Compound; Symmetry; Theory; Wavelength (dip in reflectance) [nm]; Reflectance (dip in reflectance) [%]
monoclinic TiTaSe4; P2/m; r²SCAN+rVV10; 460; 22
trigonal LaCoRuO6; P312; r²SCAN+U; 560; 18